{"compound": "Au3Sr5", "space_group": "I4/mcm", "method": "r²SCAN", "energy above hull [meV/atom]": 11, "cohesive energy [eV/atom]": 3.05, "states at Fermi level [per eV per atom]": 0.56, "unenhanced Sommerfeld coefficient [mJ/(mol K²)]": 10.56, "density [g/cm³]": 6.41, "formation energy with spin-orbit coupling [eV/atom]": -0.648}
{"compound": "Au3PdLa2Si4", "space_group": "P-4m2", "method": "r²SCAN", "energy above hull [meV/atom]": 36, "cohesive energy [eV/atom]": 4.82, "states at Fermi level [per eV per atom]": 0.41, "unenhanced Sommerfeld coefficient [mJ/(mol K²)]": 9.6, "density [g/cm³]": 9.32, "formation energy with spin-orbit coupling [eV/atom]": -0.758}
{"compound": "CuAg2SbS4", "space_group": "I-42m", "method": "r²SCAN", "vibrational entropy (50 K) [J/(mol K)]": 59.2, "vibrational entropy (100 K) [J/(mol K)]": 128.0, "vibrational entropy (200 K) [J/(mol K)]": 232.8, "vibrational entropy (298 K) [J/(mol K)]": 304.8, "vibrational entropy (600 K) [J/(mol K)]": 439.2, "vibrational entropy (1000 K) [J/(mol K)]": 540.0}
{"compound": "MgYCo4", "space_group": "F-43m", "method": "PBEsol+DMFT", "electronic heat capacity coefficient γ [mJ/(mol K²)]": 69.06}
{"compound": "InScY14", "space_group": "P4/mmm", "method": "r²SCAN", "energy above hull [meV/atom]": 77, "cohesive energy [eV/atom]": 4.02, "states at Fermi level [per eV per atom]": 0.84, "unenhanced Sommerfeld coefficient [mJ/(mol K²)]": 31.7, "density [g/cm³]": 4.58}
{"compound": "HfVTiTaS8", "space_group": "P2/m", "method": "PBEsol+DMFT", "electronic heat capacity coefficient γ [mJ/(mol K²)]": 57.41}
{"compound": "OsNiBi2O8", "space_group": "P-1", "method": "r²SCAN+U", "energy above hull [meV/atom]": 55, "states at Fermi level [per eV per atom]": 0.017, "unenhanced Sommerfeld coefficient [mJ/(mol K²)]": 0.5, "density [g/cm³]": 7.69, "formation energy with spin-orbit coupling [eV/atom]": -1.119}
{"compound": "VPdSe4", "space_group": "C2/m", "method": "r²SCAN+rVV10", "energy above hull [meV/atom]": 52, "cohesive energy [eV/atom]": 3.90, "states at Fermi level [per eV per atom]": 0.36, "unenhanced Sommerfeld coefficient [mJ/(mol K²)]": 5.10, "density [g/cm³]": 6.38}
{"compound": "MoTa5", "space_group": "Cmmm", "method": "PBEsol+DMFT", "electronic heat capacity coefficient γ [mJ/(mol K²)]": 15.858}
{"compound": "Y3MgAlS7", "space_group": "P63", "method": "r²SCAN", "vibrational entropy (50 K) [J/(mol K)]": 24, "vibrational entropy (100 K) [J/(mol K)]": 92, "vibrational entropy (200 K) [J/(mol K)]": 227, "vibrational entropy (298 K) [J/(mol K)]": 329, "vibrational entropy (600 K) [J/(mol K)]": 526, "vibrational entropy (1000 K) [J/(mol K)]": 676}
{"compound": "BaCuSi", "space_group": "P213", "method": "r²SCAN", "energy above hull [meV/atom]": 21, "cohesive energy [eV/atom]": 3.89, "states at Fermi level [per eV per atom]": 0.45, "unenhanced Sommerfeld coefficient [mJ/(mol K²)]": 3.18, "density [g/cm³]": 5.25}
{"compound": "Ru2ZrO6", "space_group": "Pmn21", "method": "PET-OMat, harmonic, at constant volume, on a structure that the potential relaxed and DFT didn't", "harmonic heat capacity at 298 K by a learned potential [J/(mol K)]": 167.4}
{"compound": "VMoNi14", "space_group": "Imm2", "method": "PBEsol+DMFT", "electronic heat capacity coefficient γ [mJ/(mol K²)]": 41.82}
{"compound": "SnInCa4N2", "space_group": "Amm2", "method": "r²SCAN", "energy above hull [meV/atom]": 11, "cohesive energy [eV/atom]": 3.82, "states at Fermi level [per eV per atom]": 0.20, "unenhanced Sommerfeld coefficient [mJ/(mol K²)]": 3.76, "density [g/cm³]": 4.03, "formation energy with spin-orbit coupling [eV/atom]": -0.871}
{"compound": "CoPd2Ag", "space_group": "R-3m", "method": "r²SCAN", "energy above hull [meV/atom]": 78, "cohesive energy [eV/atom]": 3.92, "states at Fermi level [per eV per atom]": 0.79, "unenhanced Sommerfeld coefficient [mJ/(mol K²)]": 7.40, "density [g/cm³]": 10.75}
{"compound": "Co2PdGeSi2", "space_group": "P4/mmm", "system": "at 12 GPa", "method": "PBEsol+DMFT", "electronic heat capacity coefficient γ [mJ/(mol K²)]": 27.546}
{"compound": "Ba5Pt2O9", "space_group": "P321", "method": "r²SCAN", "isochoric heat capacity (50 K) [J/(mol K)]": 94, "isochoric heat capacity (100 K) [J/(mol K)]": 181, "isochoric heat capacity (200 K) [J/(mol K)]": 288, "isochoric heat capacity (298 K) [J/(mol K)]": 336, "isochoric heat capacity (600 K) [J/(mol K)]": 381, "isochoric heat capacity (1000 K) [J/(mol K)]": 392}
{"compound": "V3Ba5O12F", "space_group": "P63/m", "method": "r²SCAN", "isochoric heat capacity (50 K) [J/(mol K)]": 122, "isochoric heat capacity (100 K) [J/(mol K)]": 237, "isochoric heat capacity (200 K) [J/(mol K)]": 355, "isochoric heat capacity (298 K) [J/(mol K)]": 414, "isochoric heat capacity (600 K) [J/(mol K)]": 485, "isochoric heat capacity (1000 K) [J/(mol K)]": 508}
{"compound": "IrFeCaGe2", "space_group": "C2", "method": "PBEsol+DMFT", "electronic heat capacity coefficient γ [mJ/(mol K²)]": 30.345}
{"compound": "RuTa2Zr2", "space_group": "I4/mmm", "method": "r²SCAN", "energy above hull [meV/atom]": 86, "cohesive energy [eV/atom]": 6.94, "states at Fermi level [per eV per atom]": 0.97, "unenhanced Sommerfeld coefficient [mJ/(mol K²)]": 11.45, "density [g/cm³]": 11.5, "formation energy with spin-orbit coupling [eV/atom]": -0.228}
{"compound": "CuCo3CaB", "space_group": "P6/mmm", "system": "+1.5% biaxial strain in the (0001) plane", "method": "PBEsol+DMFT", "electronic heat capacity coefficient γ [mJ/(mol K²)]": 46.932}
{"compound": "Ni2Au4Ti2B", "space_group": "I4/mmm", "method": "PBEsol+DMFT", "electronic heat capacity coefficient γ [mJ/(mol K²)]": 43.794}
{"compound": "Hf2TiSe3Te3", "space_group": "P3m1", "system": "+1.5% uniaxial strain along [11-20]", "method": "PBEsol+DMFT", "electronic heat capacity coefficient γ [mJ/(mol K²)]": 5.238}
{"compound": "Li2BaIrBr8", "space_group": "P2/m", "method": "r²SCAN+rVV10", "energy above hull [meV/atom]": 83, "cohesive energy [eV/atom]": 3.34, "states at Fermi level [per eV per atom]": 0.21, "unenhanced Sommerfeld coefficient [mJ/(mol K²)]": 5.8, "density [g/cm³]": 4.91, "formation energy with spin-orbit coupling [eV/atom]": -1.271}